With DFT (LDA), we obtain for a 2D form of BiSbSe₃ (bilayer, one layer rotated by 180°, Se directly above Se) (remark: doubtful: it includes the strain energy of another functional's geometry) a binding energy of the two layers of 0.110 J/m².

With PBE+D3(BJ), we obtain for a 2D form of Bi₂Se₂Te (double layer, interlayer rotation 180°, Se at the Te top site) a binding energy of the two layers of 0.381 J/m².

Calculations on a sheet of PtSe2 (two layers, turned 180°, Se over a deeper Se) with PBE+D3(BJ) yield a binding energy of the two layers of 0.516 J/m².

With optB88-vdW, we obtain for a sheet of Sb2Se3 (two layers, parallel, Se over a deeper Se) a binding energy of the two layers of 0.380 J/m².